{"formula": "NaAgS", "sg": "P4/nmm", "xc": "MACE-MPA-0 (machine-learned potential)", "conventional cell volume (6 atoms) [Å³]": 121.5}
{"formula": "tetragonal TiMo₂Al₂", "sg": "P4/mbm, No. 127", "xc": "MACE-MPA-0 (machine-learned potential)", "conventional cell volume [Å³]": 154.6, "number of atoms in the cell": 10, "volume per atom [Å³]": 15.46}
{"formula": "monoclinic Au₂SnWO₆", "sg": "C2, No. 5", "xc": "r²SCAN", "conventional cell volume [Å³]": 320.4, "number of atoms in the cell": 20}
{"formula": "tetragonal Ga₃AlAs₄", "sg": "P4̄m2, No. 115", "xc": "LDA", "conventional cell volume [Å³]": 177.9, "number of atoms in the cell": 8}
{"formula": "SnNb2O5", "sg": "P21/c", "xc": "r²SCAN+rVV10", "conventional cell volume [Å³]": 433.3, "number of atoms in the cell": 32}
{"formula": "Pb6SeTe5", "sg": "P-3m1", "xc": "r²SCAN", "conventional cell volume [Å³]": 407.6, "number of atoms in the cell": 12}
{"formula": "trigonal Ta₄Al₂CN", "sg": "P3̄1m, No. 162", "xc": "PET-OMat-S (machine-learned potential)", "conventional cell volume (Z = 3) [Å³]": 344.2}
{"formula": "cubic MnRhCoSi", "sg": "F4̄3m, No. 216", "xc": "MACE-MPA-0 (machine-learned potential)", "conventional cell volume (16 atoms) [Å³]": 198.3, "volume per atom [Å³]": 12.39}